DFT results

formula & symmetry & method & remark & result \\
\hline
Rb2NaMoCl6 & Fm-3m & hybrid DFT (HSE06) & - & unit cell volume (Z = 4) 1118 Å³ \\
beta-cristobalite-type GeO$_{2}$ & I$\bar{4}$2d & Hartree-Fock & - & unit cell volume 209.3 Å³; number of formula units Z 4 \\
orthorhombic CuFeCoGe$_{2}$ & Pmma & vdW-DF2 & - & volume of the unit cell 141.4 Å³; number of formula units Z 2 \\
AgAuB2O4 & C2 & r2SCAN+D3(BJ) & - & cell volume 200.1 Å³; number of formula units Z 2; volume per atom 12.51 Å³ \\
monoclinic Rb$_{2}$PdSe$_{4}$ & C2/m & r2SCAN+rVV10 & - & cell volume (Z = 2) 424.1 Å³ \\
rhombohedral NbMo$_{2}$C$_{2}$ & R$\bar{3}$m & DFT (r2SCAN) & - & unit cell volume (hexagonal axes) 180.0 Å³; number of atoms in the cell 15 \\
cubic ordered ZnSe$_{0.75}$S$_{0.25}$ & P$\bar{4}$3m & DFT-PBEsol & - & unit cell volume (8 atoms) 172.6 Å³ \\
rock-salt BaS & Fm-3m & revPBE+D3 & - & volume of the unit cell (8 atoms) 265.1 Å³ \\
SbSe5 & P2/m & DFT-PBEsol & - & volume of the unit cell 143.2 Å³; number of atoms in the cell 6 \\
Sn3SiGe4 & Cm & DFT-PBEsol & - & cell volume 426.0 Å³; number of formula units Z 2 \\
antiperovskite MgCNi$_{3}$ & - & DFT (r2SCAN) & - & unit cell volume (5 atoms) 54.23 Å³ \\
tetragonal Al$_{4}$NPAs$_{2}$ & P$\bar{4}$2m & TM & - & unit cell volume (Z = 1) 145.6 Å³; volume per atom 18.19 Å³ \\
Zr2Cu4Zn & R-3m & DFT (r2SCAN) & - & conventional cell volume (hexagonal axes) 319.0 Å³; number of formula units Z 3; volume per atom 15.19 Å³ \\
tetragonal In$_{3}$N$_{2}$As & I$\bar{4}$m2 & DFT (r2SCAN) & - & unit cell volume (Z = 2) 230.5 Å³; volume per atom 19.21 Å³ \\
B1 BaSe & - & PET-MAD-S 1.6+D3(BJ) (machine-learned potential) & - & unit cell volume (8 atoms) 287.6 Å³ \\
monoclinic Nb$_{8}$NiPt$_{3}$ & C2/m & optPBE-vdW & - & cell volume 405.1 Å³; number of atoms in the cell 24 \\
tetragonal Ta$_{2}$W & P4/nmm & EAM (force field) & - & unit-cell volume 102.9 Å³; number of formula units Z 2; volume per atom 17.15 Å³ \\
hexagonal MgSc$_{2}$HfO$_{6}$ & P$\bar{6}$m2 & DFT (r2SCAN) & - & cell volume 120.7 Å³; number of formula units Z 1 \\
Ge3S5Te & P31m & r2SCAN+rVV10 & - & unit cell volume (Z = 1) 193.3 Å³; volume per atom 21.48 Å³ \\
Ba2PbSnO6 & P4/mmm & DFT-PBEsol & - & unit cell volume (Z = 1) 149.6 Å³ \\
B2 MgAu & Pm$\bar{3}$m & DFT-PBEsol & - & volume of the unit cell 34.47 Å³; number of formula units Z 1; volume per atom 17.24 Å³ \\
TiNbO4 & Cmmm & DFT-PBEsol & - & volume of the conventional unit cell 132.1 Å³; number of atoms in the cell 12; volume per atom 11.01 Å³ \\
BaSr3Zr4O12 & Im-3m & DFT-PBE & - & unit cell volume 586.8 Å³; number of formula units Z 2 \\
monoclinic Sr$_{6}$ZnIn$_{3}$ & P2$_{1}$/m & DFT (r2SCAN) & - & unit cell volume 707.2 Å³; number of formula units Z 2; volume per atom 35.36 Å³ \\
monoclinic SbTaBr$_{8}$ & P2/m & PET-OMat-S+D3(BJ) (machine-learned potential) & - & unit-cell volume (10 atoms) 314.5 Å³ \\
monoclinic CaB$_{2}$O$_{4}$ & Cc & DFT (r2SCAN) & - & cell volume 277.5 Å³; number of atoms in the cell 28 \\
tetragonal MgAl$_{2}$Se$_{4}$ & P$\bar{4}$2m & DFT (LDA) & - & volume of the conventional unit cell (Z = 1) 167.9 Å³ \\
tetragonal CaSrTi$_{2}$O$_{6}$ & P4mm & rigid-ion Morse (force field) & doubtful & unit cell volume 117.3 Å³; number of formula units Z 1; volume per atom 11.73 Å³ \\
Sc2ZnSnO6 & P-6m2 & DFT-PBEsol & - & unit cell volume (10 atoms) 120.5 Å³ \\
monoclinic Al$_{2}$AsSb & Cm & DFT-PBEsol & - & cell volume 208.3 Å³; number of formula units Z 2 \\
orthorhombic ordered Hf$_{0.5}$Zr$_{0.5}$MoSi & Pmc2$_{1}$ & PET-OMat-S (machine-learned potential) & - & unit cell volume 201.5 Å³; number of atoms in the cell 12 \\
cubic Ti$_{6}$ZnSi & Pm$\bar{3}$ & DFT-PBEsol & - & volume of the conventional unit cell 122.3 Å³; number of atoms in the cell 8 \\